BaMg3Sn2 (C2/m), holes by HSE06+SOC => Seebeck coefficient at 300 K (doping 1e+18 per cm³) 14 μV/K, Seebeck coefficient at 300 K (doping 1e+19 per cm³) 14 μV/K, Seebeck coefficient at 300 K (doping 1e+20 per cm³) 15 μV/K, Seebeck coefficient at 300 K (doping 1e+21 per cm³) 12 μV/K
α-La₂W₂O₉, electrons by r2SCAN+SOC (remark: The electrons are so heavy that they may hop rather than move in bands, which the calculation assumes) => Seebeck coefficient at 300 K (doping 1e+18 per cm³) -678 μV/K, Seebeck coefficient at 300 K (doping 1e+19 per cm³) -480 μV/K, Seebeck coefficient at 300 K (doping 1e+20 per cm³) -284 μV/K, Seebeck coefficient at 300 K (doping 1e+21 per cm³) -96 μV/K
Te₂O₃F₂ (P1̄, No. 2), electrons by HSE06+SOC => Seebeck coefficient at 300 K (doping 1e+18 per cm³) -561 μV/K, Seebeck coefficient at 300 K (doping 1e+19 per cm³) -364 μV/K, Seebeck coefficient at 300 K (doping 1e+20 per cm³) -184 μV/K, Seebeck coefficient at 300 K (doping 1e+21 per cm³) -65 μV/K
CdAs₂ (I4₁22, No. 98), holes by r2SCAN+SOC (remark: The undoped crystal's own electrons and holes change the coefficient by 10 μV/K or more up to 10¹⁸ per cm³ at 600 K and up to 10¹⁹ at 900 K, and the second set's often at heavier doping and lower temperature too. Those values, of which some even have their sign reversed, hang on the gap, and on giving electrons and holes the same relaxation time. r2SCAN usually makes a gap too narrow. HSE06 gives these bands a gap of 0.93 eV) => Seebeck coefficient at 300 K (doping 1e+18 per cm³) 486 μV/K, Seebeck coefficient at 300 K (doping 1e+19 per cm³) 306 μV/K, Seebeck coefficient at 300 K (doping 1e+20 per cm³) 165 μV/K, Seebeck coefficient at 300 K (doping 1e+21 per cm³) 44 μV/K
Al₂WO₆ (P4₂/mnm, No. 136), holes by r2SCAN+SOC => Seebeck coefficient at 300 K (doping 1e+18 per cm³) 561 μV/K, Seebeck coefficient at 300 K (doping 1e+19 per cm³) 364 μV/K, Seebeck coefficient at 300 K (doping 1e+20 per cm³) 177 μV/K, Seebeck coefficient at 300 K (doping 1e+21 per cm³) 48 μV/K
CsBaPS4 (Pnma), holes by HSE06+SOC => Seebeck coefficient at 300 K (doping 1e+18 per cm³) 619 μV/K, Seebeck coefficient at 300 K (doping 1e+19 per cm³) 420 μV/K, Seebeck coefficient at 300 K (doping 1e+20 per cm³) 224 μV/K, Seebeck coefficient at 300 K (doping 1e+21 per cm³) 45 μV/K
hexagonal Ge₂Sb₂Te₅, electrons by r2SCAN+SOC (remark: The undoped crystal's own electrons and holes change the coefficient by 10 μV/K or more up to 10¹⁸ per cm³ at 300 K, up to 10¹⁹ at 600 K and up to 10²⁰ at 900 K, and the second set's often at heavier doping and lower temperature too. Those values, of which some even have their sign reversed, hang on the gap, and on giving electrons and holes the same relaxation time. r2SCAN usually makes a gap too narrow. HSE06 gives these bands a gap of 0.25 eV) => Seebeck coefficient at 300 K (doping 1e+19 per cm³) -144 μV/K, Seebeck coefficient at 300 K (doping 1e+20 per cm³) -71 μV/K, Seebeck coefficient at 300 K (doping 1e+21 per cm³) -60 μV/K
BaTi(AsO4)2 (C2/m), holes by HSE06+SOC => Seebeck coefficient at 300 K (doping 1e+18 per cm³) 709 μV/K, Seebeck coefficient at 300 K (doping 1e+19 per cm³) 510 μV/K, Seebeck coefficient at 300 K (doping 1e+20 per cm³) 313 μV/K, Seebeck coefficient at 300 K (doping 1e+21 per cm³) 123 μV/K
CsMgH₃ (R3̄m, No. 166), electrons by r2SCAN+SOC => Seebeck coefficient at 300 K (doping 1e+18 per cm³) -375 μV/K, Seebeck coefficient at 300 K (doping 1e+19 per cm³) -188 μV/K, Seebeck coefficient at 300 K (doping 1e+20 per cm³) -56 μV/K
InTaO₄ (Cmmm, No. 65), holes by r2SCAN+SOC => Seebeck coefficient at 300 K (doping 1e+18 per cm³) 581 μV/K, Seebeck coefficient at 300 K (doping 1e+19 per cm³) 384 μV/K, Seebeck coefficient at 300 K (doping 1e+20 per cm³) 196 μV/K, Seebeck coefficient at 300 K (doping 1e+21 per cm³) 64 μV/K
Ca₄GeN₄ (P2₁/c, No. 14), electrons by r2SCAN+SOC => Seebeck coefficient at 300 K (doping 1e+18 per cm³) -373 μV/K, Seebeck coefficient at 300 K (doping 1e+19 per cm³) -186 μV/K, Seebeck coefficient at 300 K (doping 1e+20 per cm³) -58 μV/K
SrCaGa₄O₈ (Imm2, No. 44), holes by HSE06+SOC => Seebeck coefficient at 300 K (doping 1e+18 per cm³) 693 μV/K, Seebeck coefficient at 300 K (doping 1e+19 per cm³) 495 μV/K, Seebeck coefficient at 300 K (doping 1e+20 per cm³) 299 μV/K, Seebeck coefficient at 300 K (doping 1e+21 per cm³) 121 μV/K
SrSnO₃ (Imma, No. 74), electrons by HSE06+SOC => Seebeck coefficient at 300 K (doping 1e+18 per cm³) -346 μV/K, Seebeck coefficient at 300 K (doping 1e+19 per cm³) -161 μV/K, Seebeck coefficient at 300 K (doping 1e+20 per cm³) -45 μV/K
brownmillerite Sr₂ScGaO₅, holes by HSE06+SOC => Seebeck coefficient at 300 K (doping 1e+18 per cm³) 612 μV/K, Seebeck coefficient at 300 K (doping 1e+19 per cm³) 415 μV/K, Seebeck coefficient at 300 K (doping 1e+20 per cm³) 224 μV/K, Seebeck coefficient at 300 K (doping 1e+21 per cm³) 74 μV/K
Ag₃PO₄ (P4̄3n, No. 218), electrons by r2SCAN+SOC (remark: The undoped crystal's own electrons and holes change the coefficient by 10 μV/K or more up to 10¹⁸ per cm³ at 600 K and up to 10¹⁹ at 900 K, and the second set's often at heavier doping and lower temperature too. Those values hang on the gap, and on giving electrons and holes the same relaxation time. r2SCAN usually makes a gap too narrow. HSE06 gives these bands a gap of 1.76 eV) => Seebeck coefficient at 300 K (doping 1e+18 per cm³) -377 μV/K, Seebeck coefficient at 300 K (doping 1e+19 per cm³) -189 μV/K, Seebeck coefficient at 300 K (doping 1e+20 per cm³) -58 μV/K
AlPS4 (P-42c), holes by r2SCAN+SOC => Seebeck coefficient at 300 K (doping 1e+18 per cm³) 554 μV/K, Seebeck coefficient at 300 K (doping 1e+19 per cm³) 359 μV/K, Seebeck coefficient at 300 K (doping 1e+20 per cm³) 187 μV/K, Seebeck coefficient at 300 K (doping 1e+21 per cm³) 87 μV/K
Bi₂TeI (R3̄m, No. 166), holes by HSE06+SOC => Seebeck coefficient at 300 K (doping 1e+18 per cm³) 9 μV/K, Seebeck coefficient at 300 K (doping 1e+19 per cm³) 15 μV/K, Seebeck coefficient at 300 K (doping 1e+20 per cm³) 55 μV/K
MgPd₂PtO₆ (Cmmm, No. 65), electrons by r2SCAN+SOC (remark: The undoped crystal's own electrons and holes change the coefficient by 10 μV/K or more up to 10²⁰ per cm³ at 300 K, up to 10²¹ at 600 K and up to 10²¹ at 900 K, and the second set's often at heavier doping and lower temperature too. Those values, of which some even have their sign reversed, hang on the gap, and on giving electrons and holes the same relaxation time. r2SCAN usually makes a gap too narrow. HSE06 gives these bands a gap of 0.32 eV) => Seebeck coefficient at 300 K (doping 1e+18 per cm³) 102 μV/K, Seebeck coefficient at 300 K (doping 1e+19 per cm³) 90 μV/K, Seebeck coefficient at 300 K (doping 1e+20 per cm³) -36 μV/K, Seebeck coefficient at 300 K (doping 1e+21 per cm³) -91 μV/K
Cu₂In₂Se₃S (C2, No. 5), holes by r2SCAN+SOC (remark: The undoped crystal's own electrons and holes change the coefficient by 10 μV/K or more up to 10¹⁸ per cm³ at 300 K, up to 10¹⁹ at 600 K and up to 10²⁰ at 900 K, and the second set's often at heavier doping and lower temperature too. Those values, of which some even have their sign reversed, hang on the gap, and on giving electrons and holes the same relaxation time. r2SCAN usually makes a gap too narrow. HSE06 gives these bands a gap of 0.85 eV) => Seebeck coefficient at 300 K (doping 1e+18 per cm³) 160 μV/K, Seebeck coefficient at 300 K (doping 1e+19 per cm³) 364 μV/K, Seebeck coefficient at 300 K (doping 1e+20 per cm³) 198 μV/K, Seebeck coefficient at 300 K (doping 1e+21 per cm³) 72 μV/K
anatase HfO₂, electrons by HSE06+SOC => Seebeck coefficient at 300 K (doping 1e+18 per cm³) -453 μV/K, Seebeck coefficient at 300 K (doping 1e+19 per cm³) -259 μV/K, Seebeck coefficient at 300 K (doping 1e+20 per cm³) -96 μV/K, Seebeck coefficient at 300 K (doping 1e+21 per cm³) -23 μV/K
Sb3AsS6 (Pmc21), holes by HSE06+SOC => Seebeck coefficient at 300 K (doping 1e+18 per cm³) 620 μV/K, Seebeck coefficient at 300 K (doping 1e+19 per cm³) 422 μV/K, Seebeck coefficient at 300 K (doping 1e+20 per cm³) 230 μV/K, Seebeck coefficient at 300 K (doping 1e+21 per cm³) 57 μV/K
AgScV₂O₇ (C2, No. 5), holes by HSE06+SOC => Seebeck coefficient at 300 K (doping 1e+18 per cm³) 622 μV/K, Seebeck coefficient at 300 K (doping 1e+19 per cm³) 424 μV/K, Seebeck coefficient at 300 K (doping 1e+20 per cm³) 233 μV/K, Seebeck coefficient at 300 K (doping 1e+21 per cm³) 81 μV/K
Ruddlesden-Popper SrSm₂Al₂O₇, holes by HSE06 => Seebeck coefficient at 300 K (doping 1e+18 per cm³) 618 μV/K, Seebeck coefficient at 300 K (doping 1e+19 per cm³) 420 μV/K, Seebeck coefficient at 300 K (doping 1e+20 per cm³) 227 μV/K, Seebeck coefficient at 300 K (doping 1e+21 per cm³) 82 μV/K
VFe₄AlSi₂ (R3̄m, No. 166), electrons by r2SCAN+SOC (remark: The undoped crystal's own electrons and holes change the coefficient by 10 μV/K or more up to 10¹⁹ per cm³ at 600 K and up to 10²⁰ at 900 K, and the second set's often at heavier doping and lower temperature too. Those values, of which some even have their sign reversed, hang on the gap, and on giving electrons and holes the same relaxation time) => Seebeck coefficient at 300 K (doping 1e+18 per cm³) -818 μV/K, Seebeck coefficient at 300 K (doping 1e+19 per cm³) -620 μV/K, Seebeck coefficient at 300 K (doping 1e+20 per cm³) -422 μV/K, Seebeck coefficient at 300 K (doping 1e+21 per cm³) -231 μV/K
MgZnSe₂ (Pmc2₁, No. 26), electrons by r2SCAN+SOC => Seebeck coefficient at 300 K (doping 1e+18 per cm³) -276 μV/K, Seebeck coefficient at 300 K (doping 1e+19 per cm³) -108 μV/K, Seebeck coefficient at 300 K (doping 1e+20 per cm³) -28 μV/K
BaZn₃ScGaO₇ (P6₃mc, No. 186), holes by r2SCAN+SOC => Seebeck coefficient at 300 K (doping 1e+18 per cm³) 751 μV/K, Seebeck coefficient at 300 K (doping 1e+19 per cm³) 552 μV/K, Seebeck coefficient at 300 K (doping 1e+20 per cm³) 355 μV/K, Seebeck coefficient at 300 K (doping 1e+21 per cm³) 162 μV/K
SnGeO₃ (R3̄, No. 148), holes by HSE06+SOC => Seebeck coefficient at 300 K (doping 1e+18 per cm³) 404 μV/K, Seebeck coefficient at 300 K (doping 1e+19 per cm³) 214 μV/K, Seebeck coefficient at 300 K (doping 1e+20 per cm³) 70 μV/K
CaCd2Sb2 (P-3m1), electrons by HSE06+SOC => Seebeck coefficient at 300 K (doping 1e+18 per cm³) -411 μV/K, Seebeck coefficient at 300 K (doping 1e+19 per cm³) -238 μV/K, Seebeck coefficient at 300 K (doping 1e+20 per cm³) -113 μV/K, Seebeck coefficient at 300 K (doping 1e+21 per cm³) -28 μV/K
BaY2Si3O10 (P21/m), holes by r2SCAN+SOC (remark: The holes are so heavy that they may hop rather than move in bands, which the calculation assumes) => Seebeck coefficient at 300 K (doping 1e+18 per cm³) 721 μV/K, Seebeck coefficient at 300 K (doping 1e+19 per cm³) 523 μV/K, Seebeck coefficient at 300 K (doping 1e+20 per cm³) 325 μV/K, Seebeck coefficient at 300 K (doping 1e+21 per cm³) 130 μV/K
MgCN₂ (R3̄m, No. 166), holes by HSE06+SOC => Seebeck coefficient at 300 K (doping 1e+18 per cm³) 641 μV/K, Seebeck coefficient at 300 K (doping 1e+19 per cm³) 443 μV/K, Seebeck coefficient at 300 K (doping 1e+20 per cm³) 250 μV/K, Seebeck coefficient at 300 K (doping 1e+21 per cm³) 89 μV/K
MgHg₂Se₂S (Cmc2₁, No. 36), holes by HSE06+SOC => Seebeck coefficient at 300 K (doping 1e+18 per cm³) 485 μV/K, Seebeck coefficient at 300 K (doping 1e+19 per cm³) 296 μV/K, Seebeck coefficient at 300 K (doping 1e+20 per cm³) 145 μV/K, Seebeck coefficient at 300 K (doping 1e+21 per cm³) 49 μV/K
zircon-type CeSiO₄, holes by HSE06+SOC => Seebeck coefficient at 300 K (doping 1e+18 per cm³) 744 μV/K, Seebeck coefficient at 300 K (doping 1e+19 per cm³) 546 μV/K, Seebeck coefficient at 300 K (doping 1e+20 per cm³) 348 μV/K, Seebeck coefficient at 300 K (doping 1e+21 per cm³) 155 μV/K